Calculated properties

Within HSE, Te on Si's site in amorphous Si2N2O (mean over sites) (remark: this method missed its lab check in oxides; a learned potential made the glass; only 1 of 6 sites gave a value) is found to have an unrelaxed charge transition level from E<sub>VBM</sub>, +1 → +2 in the +1 geometry of -0.37 eV and an E<sub>c</sub> − E<sub>vert</sub>(+1→+2) of 5.14 eV.
Germanium replacing tantalum (Ge<sub>Ta</sub>) in a-Ta<sub>2</sub>O<sub>5</sub> (site-averaged) was studied in HSE (remark: this method missed its lab check; a learned potential made the glass), where its unrelaxed charge transition level from E<sub>VBM</sub>, 0 → -1 in the 0 geometry equals 3.07 eV, its E<sub>c</sub> − E<sub>vert</sub>(0→-1) equals 1.78 eV, its unrelaxed charge transition level from E<sub>VBM</sub>, -2 → -1 in the -2 geometry equals 2.02 eV, its E<sub>c</sub> − E<sub>vert</sub>(-2→-1) equals 2.86 eV, its unrelaxed charge transition level from E<sub>VBM</sub>, -3 → -2 in the -3 geometry equals 1.36 eV and its E<sub>c</sub> − E<sub>vert</sub>(-3→-2) equals 3.52 eV.
Within HSE, indium replacing hafnium (In<sub>Hf</sub>) in a-Al<sub>2</sub>HfO<sub>5</sub> (site-averaged) (remark: this method missed its lab check; a learned potential made the glass; often inside a band) is found to have an unrelaxed charge transition level from E<sub>VBM</sub>, -2 → -3 in the -2 geometry of 5.81 eV and an E<sub>c</sub> − E<sub>vert</sub>(-2→-3) of -0.08 eV.
Copper at an interstitial site (Cu<sub>i</sub>) in a-La<sub>2</sub>O<sub>3</sub> (site-averaged) was studied in HSE (remark: this method missed its lab check; a learned potential made the glass; only 1 of 5 sites gave a value), where its unrelaxed charge transition level from E<sub>VBM</sub>, +2 → +3 in the +2 geometry equals -0.31 eV and its E<sub>c</sub> − E<sub>vert</sub>(+2→+3) equals 5.01 eV.
Interstitial Au in amorphous TiO2 (mean over sites) was studied in HSE (remark: this method missed its lab check; a learned potential made the glass; only 1 of 6 sites gave a value), where its unrelaxed charge transition level from E<sub>VBM</sub>, 0 → +1 in the 0 geometry equals 2.50 eV, its E<sub>c</sub> − E<sub>vert</sub>(0→+1) equals 1.69 eV, its unrelaxed charge transition level from E<sub>VBM</sub>, 0 → -1 in the 0 geometry equals 4.07 eV and its E<sub>c</sub> − E<sub>vert</sub>(0→-1) equals 0.11 eV.
Within HSE, C on Zn's site in amorphous InGaZnO4 (mean over sites) (remark: this method missed its lab check; a learned potential made the glass; only 3 of 6 sites gave a value) is found to have an unrelaxed charge transition level from E<sub>VBM</sub>, 0 → +1 in the 0 geometry of 0.17 eV and an E<sub>c</sub> − E<sub>vert</sub>(0→+1) of 2.55 eV.
Within HSE, carbon at an interstitial site (C<sub>i</sub>) in a-Al<sub>2</sub>MgO<sub>4</sub> (site-averaged) (remark: this method missed its lab check; a learned potential made the glass) is found to have an unrelaxed charge transition level from E<sub>VBM</sub>, 0 → +1 in the 0 geometry of 0.75 eV, an E<sub>c</sub> − E<sub>vert</sub>(0→+1) of 4.43 eV, an unrelaxed charge transition level from E<sub>VBM</sub>, -1 → 0 in the -1 geometry of 1.64 eV, an E<sub>c</sub> − E<sub>vert</sub>(-1→0) of 3.53 eV, an unrelaxed charge transition level from E<sub>VBM</sub>, -2 → -1 in the -2 geometry of 2.50 eV and an E<sub>c</sub> − E<sub>vert</sub>(-2→-1) of 2.67 eV.
Within HSE, lanthanum replacing aluminum (La<sub>Al</sub>) in a-Al<sub>3</sub>NO<sub>3</sub> (site-averaged) (remark: this method missed its lab check in oxides; a learned potential made the glass; only 1 of 6 sites gave a value) is found to have an unrelaxed charge transition level from E<sub>VBM</sub>, 0 → -1 in the 0 geometry of 5.43 eV and an E<sub>c</sub> − E<sub>vert</sub>(0→-1) of -0.77 eV.
Vanadium replacing hafnium in a-HfO<sub>2</sub> (site-averaged) was studied in HSE (remark: this method missed its lab check; a learned potential made the glass; often inside a band), where its unrelaxed charge transition level from E<sub>VBM</sub>, -1 → -2 in the -1 geometry equals 5.58 eV and its E<sub>c</sub> − E<sub>vert</sub>(-1→-2) equals 0.04 eV.
Within HSE, an aluminum-site vacancy (V<sub>Al</sub>) in a-Al<sub>2</sub>O<sub>3</sub> (site-averaged) (remark: this method missed its lab check; a learned potential made the glass; only 1 of 6 sites gave a value) is found to have an unrelaxed charge transition level from E<sub>VBM</sub>, -2 → -1 in the -2 geometry of 0.79 eV and an E<sub>c</sub> − E<sub>vert</sub>(-2→-1) of 4.88 eV.
Within HSE, Pb on Nb's site in amorphous Nb2O5 (mean over sites) (remark: this method missed its lab check; a learned potential made the glass) is found to have an unrelaxed charge transition level from E<sub>VBM</sub>, -2 → -3 in the -2 geometry of 3.48 eV, an E<sub>c</sub> − E<sub>vert</sub>(-2→-3) of 0.85 eV, an unrelaxed charge transition level from E<sub>VBM</sub>, -3 → -2 in the -3 geometry of 0.95 eV and an E<sub>c</sub> − E<sub>vert</sub>(-3→-2) of 3.38 eV.
Within HSE, tantalum replacing lanthanum (Ta<sub>La</sub>) in a-La<sub>2</sub>Si<sub>2</sub>O<sub>7</sub> (site-averaged) (remark: this method missed its lab check; a learned potential made the glass; only 3 of 6 sites gave a value) is found to have an unrelaxed charge transition level from E<sub>VBM</sub>, +1 → 0 in the +1 geometry of 5.78 eV, an E<sub>c</sub> − E<sub>vert</sub>(+1→0) of 0.02 eV, an unrelaxed charge transition level from E<sub>VBM</sub>, 0 → -1 in the 0 geometry of 6.09 eV and an E<sub>c</sub> − E<sub>vert</sub>(0→-1) of -0.16 eV.